Simulation summary

DFT (r2SCAN) predicts that chopinite magnesium phosphate (for T = 300 K) has a cubic forces at classical thermal displacements percent of harmonic of 13, a four phonon percent of heat carrying phonons scattering of 4 and a tunnelling percent of conductivity of 6.
r2SCAN+rVV10 predicts that Al4Sb3As [P-43m] (for T = 300 K) has a cubic forces at classical thermal displacements percent of harmonic of 16, a four phonon percent of heat carrying phonons scattering of 18 and a tunnelling percent of conductivity of 0.00.
DFT (r2SCAN) gives CdAl2SeS3 [P1] (at 300 K) a cubic forces at classical thermal displacements percent of harmonic of 18, a four phonon percent of heat carrying phonons scattering of 8 and a tunnelling percent of conductivity of 1.
DFT (r2SCAN) gives CuIrSiS4 [Imma] (for T = 600 K) a cubic forces at classical thermal displacements percent of harmonic of 19, a four phonon percent of heat carrying phonons scattering of 10 and a tunnelling percent of conductivity of 4.